Computed values

Formula & Symmetry & System & Functional & Remark & Result \\
\hline
Co4Ga3Ge & P4/mmm, no. 123 & Ir replacing Co (8-fold site), 1 in 16 & PBEsol & - & lattice parameter a 2.857 Å; lattice parameter c 11.51 Å; average bond length at the dopant site (8 nearest neighbors) 2.544 Å; relative variation of the volume per atom 1.454 % \\
bismuth selenite & P21/c, no. 14 & O self-interstitial & r2SCAN with HSE06 band edges & further charges may be stable & (0/-2) charge transition level above the VBM 2.68 eV; (0/-2) charge transition level below the CBM 2.10 eV \\
LaZnInSe3 & Pnma, no. 62 & - & r2SCAN+rVV10 & - & magnitude of C_Q(Zn) 8.36 MHz; highest ν_NQR(Zn) 2.23 MHz; electric field gradient V_zz at In -0.44 ×10²¹ V/m²; (V_xx − V_yy)/V_zz at the In site 0.26; magnitude of C_Q(In) 8.15 MHz; highest ν_NQR(In) 1.35 MHz \\
BaGaNbO5 & C2/c, no. 15 & - & r2SCAN & has imaginary modes & largest imaginary phonon frequency -35 cm-1; frequency of the highest phonon mode 870 cm-1 \\